Computed values

## MnFeAl₁₂ (space group Amm2, No. 38)
DFT-r2SCAN results
states at the Fermi level per eV per atom of its element (Mn 3d): 0.57
states at the Fermi level per eV per atom of its element (Fe 3d): 0.49
states at the Fermi level per eV per atom of its element (Al 3p): 0.13

## Mn₄AuSiC₂ (space group P6̄m2, No. 187)
DFT-r2SCAN results
states at the Fermi level per eV per atom of its element (Mn 3d): 0.53
states at the Fermi level per eV per atom of its element (Au 5d): 0.056
states at the Fermi level per eV per atom of its element (Si 3p): 0.15
states at the Fermi level per eV per atom of its element (C 2p): 0.094

## Al5Si (space group Cm)
DFT-r2SCAN results
states at the Fermi level per eV per atom of its element (Al 3p): 0.24
states at the Fermi level per eV per atom of its element (Si 3p): 0.33

## Sc6PdBi2 (space group P-62m)
DFT-r2SCAN results
states at the Fermi level per eV per atom of its element (Sc 3d): 0.89
states at the Fermi level per eV per atom of its element (Pd 4d): 0.12
states at the Fermi level per eV per atom of its element (Bi 6s): 0.010
states at the Fermi level per eV per atom of its element (Bi 6p): 0.060

## Ba₄MgAg (space group P4/mmm, No. 123)
DFT-r2SCAN results
states at the Fermi level per eV per atom of its element (Ba 5d): 0.94
states at the Fermi level per eV per atom of its element (Ag 4d): 0.030

## Ti2MoCo6Ni3 (space group R3m)
DFT-r2SCAN results
states at the Fermi level per eV per atom of its element (Ti 3d): 0.18
states at the Fermi level per eV per atom of its element (Mo 4d): 0.38
states at the Fermi level per eV per atom of its element (Co 3d): 0.53
states at the Fermi level per eV per atom of its element (Ni 3d): 0.44

## CuAu₂ (space group I4/mmm, No. 139)
DFT-r2SCAN results
states at the Fermi level per eV per atom of its element (Cu 3d): 0.10
states at the Fermi level per eV per atom of its element (Au 5d): 0.088

## AuIn₂ (space group C2/m, No. 12)
DFT-r2SCAN results
states at the Fermi level per eV per atom of its element (Au 5d): 0.064
states at the Fermi level per eV per atom of its element (In 5s): 0.091
states at the Fermi level per eV per atom of its element (In 5p): 0.31

## Ba₂SbTeSe₅ (space group Cmc2₁, No. 36)
r2SCAN+rVV10 results
states at the Fermi level per eV per atom of its element (Ba 5d): 0.024
states at the Fermi level per eV per atom of its element (Sb 5s): 0.11
states at the Fermi level per eV per atom of its element (Sb 5p): 0.077
states at the Fermi level per eV per atom of its element (Te 5s): 0.008
states at the Fermi level per eV per atom of its element (Te 5p): 0.21
states at the Fermi level per eV per atom of its element (Se 4p): 0.097

## Mn₂Rh₉Zn (space group P4/mmm, No. 123)
DFT-r2SCAN results
states at the Fermi level per eV per atom of its element (Mn 3d): 0.54
states at the Fermi level per eV per atom of its element (Rh 4d): 1.13
states at the Fermi level per eV per atom of its element (Zn 3d): 0.025

## Y₅Si₄ (space group P2₁/c, No. 14)
DFT-r2SCAN results
states at the Fermi level per eV per atom of its element (Y 4d): 0.62
states at the Fermi level per eV per atom of its element (Si 3p): 0.14

## Mg₁₄VZn (space group P6̄m2, No. 187)
DFT-r2SCAN results
states at the Fermi level per eV per atom of its element (V 3d): 0.70
states at the Fermi level per eV per atom of its element (Zn 3d): 0.003

## NdTe (space group Fm-3m)
r2SCAN+rVV10 results
states at the Fermi level per eV per atom of its element (Nd 5d): 0.92
states at the Fermi level per eV per atom of its element (Te 5s): 0.008
states at the Fermi level per eV per atom of its element (Te 5p): 0.089

## Ti₃Ta₂Nb₂ (space group C2/m, No. 12)
DFT-r2SCAN results
states at the Fermi level per eV per atom of its element (Ti 3d): 1.57
states at the Fermi level per eV per atom of its element (Ta 5d): 1.15
states at the Fermi level per eV per atom of its element (Nb 4d): 1.10

## Ba₃Ir₂Ga₃ (space group Cmcm, No. 63)
DFT-r2SCAN results
states at the Fermi level per eV per atom of its element (Ba 5d): 0.59
states at the Fermi level per eV per atom of its element (Ir 5d): 0.43
states at the Fermi level per eV per atom of its element (Ga 4s): 0.027
states at the Fermi level per eV per atom of its element (Ga 4p): 0.52

## Ba₂Ga₃Al (space group Cm, No. 8)
DFT-r2SCAN results
states at the Fermi level per eV per atom of its element (Ba 5d): 0.11
states at the Fermi level per eV per atom of its element (Ga 4s): 0.029
states at the Fermi level per eV per atom of its element (Ga 4p): 0.099
states at the Fermi level per eV per atom of its element (Al 3p): 0.11